Calculated properties

Formula  Space group  Functional  Volume of the conventional unit cell [Å³]  Number of formula units Z  Volume per atom [Å³]
Al20LaTi2  Fd-3m  MS2  3141  8  17.07
cubic perovskite AlBiO3  Pm-3m  r²SCAN+rVV10  52.67  1  10.53